Simulation summary

Crystal & Symmetry & Theory & Calculated direct gap E$_{g}$^dir [eV] & Calculated E$_{gap}$ with SO coupling [eV] \\
\hline
K$_{3}$Tl$_{3}$MnO$_{8}$ & R$\bar{3}$m & r2SCAN meta-GGA & 1.50 & 1.39 \\